Al4NiRh3 (space group P4/mmm, no. 123)
functional: DFT (r2SCAN)
unit cell volume (8 atoms): 102.8 Å³
volume per atom: 12.86 Å³

GdFe2Si2 (space group I4/mmm)
functional: PET-OMat-S (machine-learned potential)
unit cell volume: 152.0 Å³
number of atoms in the cell: 10

TiGe7Si8S32 (space group P-4, no. 81)
functional: r²SCANh
conventional cell volume (Z = 1): 1119 Å³

In2ZnCu2S5 (space group Cm, no. 8)
functional: DFT (r2SCAN)
cell volume V (Z = 2): 417.8 Å³

Ga3Mg3Si2SbO14 (space group P321, no. 150)
functional: DFT-PBEsol
unit cell volume: 254.8 Å³
number of formula units Z: 1

WNbB (space group Cmcm, no. 63)
functional: DFT (r2SCAN)
unit cell volume (Z = 4): 154.9 Å³

C8H12N2O8Zn (space group P21/c)
functional: r²SCAN+rVV10
conventional cell volume (62 atoms): 558.6 Å³

RbNa(BF4)2 (space group P-3)
functional: DFT (r2SCAN)
unit-cell volume (12 atoms): 178.6 Å³
volume per atom: 14.88 Å³

Zn6RhNi5 (space group Cmmm, no. 65)
functional: DFT (r2SCAN)
cell volume V (Z = 2): 285.1 Å³

Al3NiTb (space group Pnma, no. 62)
functional: DFT-PBE
unit cell volume (20 atoms): 352.4 Å³

IrIn2 (space group I4/mcm)
functional: DFT (r2SCAN)
volume of the unit cell (12 atoms): 240.9 Å³

MnCuAu5 (space group P4/mmm)
functional: DFT (r2SCAN)
volume of the unit cell (7 atoms): 119.8 Å³

Au (space group Fm-3m)
functional: DFT-PBE
unit cell volume: 71.77 Å³
number of atoms in the cell: 4
volume per atom: 17.94 Å³

Ga3CuTeS4 (space group P1, no. 1)
functional: DFT (r2SCAN)
volume of the conventional unit cell (Z = 1): 199.1 Å³
volume per atom: 22.12 Å³

Al3Nb2 (space group P4/m, no. 83)
functional: DFT-PBEsol
unit cell volume (10 atoms): 161.4 Å³
volume per atom: 16.14 Å³

K2Sb2STeSe2 (space group P1, no. 1)
functional: hybrid DFT (HSE06)
cell volume V: 281.1 Å³
number of atoms in the cell: 8

AlCrLa2O6 (space group R-3, no. 148)
functional: DFT-PBE
volume of the unit cell (hexagonal axes, 30 atoms): 346.5 Å³

YCl3 (space group Pmmn)
functional: DFT-PBEsol
cell volume V (8 atoms): 226.3 Å³

ZrPbAg2S2Se2 (space group C2, no. 5)
functional: DFT (LDA)
unit-cell volume (16 atoms): 373.6 Å³
volume per atom: 23.35 Å³

Rb3CsTeSe (space group I212121, no. 24)
functional: N12
cell volume (24 atoms): 1185 Å³

BeZn2HgTe4 (space group P-42m, no. 111)
functional: DFT (r2SCAN)
cell volume V (8 atoms): 228.4 Å³

Pd8Ca7GeTe8O48 (space group P3, no. 143)
functional: r²SCANh
volume of the conventional unit cell: 920.2 Å³
number of atoms in the cell: 72

SrHf4N6 (space group Cmcm)
functional: DFT (r2SCAN)
volume of the unit cell (Z = 4): 574.6 Å³

Ti2GeC MAX phase (space group P63/mmc)
functional: PBE0
conventional cell volume (Z = 2): 104.5 Å³
volume per atom: 13.06 Å³

cadmium diarsenide (space group I4122, no. 98)
functional: hybrid DFT (HSE06)
conventional cell volume: 305.5 Å³
number of atoms in the cell: 12

GaFeCr2N (space group P4/mmm, no. 123)
functional: hybrid DFT (HSE06)
remark: doubtful
volume of the unit cell (Z = 1): 66.56 Å³

rock-salt YSb (space group Fm-3m)
functional: r²SCAN+rVV10
unit cell volume (8 atoms): 236.4 Å³

Al2PdFe (space group P4/mmm, no. 123)
functional: DFT-PBEsol
volume of the conventional unit cell (Z = 1): 50.52 Å³
volume per atom: 12.63 Å³

Ba2Sb (space group I4/mmm, no. 139)
functional: SevenNet-l3i5 (machine-learned potential)
unit cell volume: 531.0 Å³
number of formula units Z: 4
volume per atom: 44.25 Å³

tetragonal platinum(II) sulfide
functional: DFT-PBEsol
unit cell volume (4 atoms): 73.22 Å³

ScSrO (space group P2/m, no. 10)
functional: DFT (r2SCAN)
cell volume: 666.7 Å³
number of atoms in the cell: 24

FeTeS (space group P2/m, no. 10)
functional: PET-OMat-S (machine-learned potential)
cell volume: 109.2 Å³
number of atoms in the cell: 6
volume per atom: 18.19 Å³